Computed values

We ran r²SCAN+rVV10 on TlCdICl2 in C2/c and found that its mass density is 5.75 g cm⁻³ and its cohesive energy per atom is 2.67 eV per atom.

Experiment gives AlF3 (R-3c) a density of 3.07 g/cm³ (288 to 298 K). We ran DFT-r2SCAN on α-AlF3 in R-3c and found that its mass density is 3.22 g cm⁻³ and its formation energy with respect to competing phases is -3820 meV per atom.

When Ca$_3$BiH$_4$ in P4/mmm is calculated with DFT-r2SCAN, the mass density is 4.02 g cm⁻³, the cohesive energy per atom is 2.99 eV per atom and the density of states at the Fermi level is 0.08 per eV per atom.

We ran DFT-r2SCAN on Co$_7$Ge in Cmmm and found that its mass density is 8.94 g cm⁻³, its cohesive energy per atom is 4.62 eV per atom and its density of states at the Fermi level is 0.84 per eV per atom.